Be(OH)2 in P212121 by BSE on r2SCAN → linear dichroism of the Be K edge 3.4 Mb, depth of the Be K edge's first peak under the conduction band by the Bethe-Salpeter equation -0.9 eV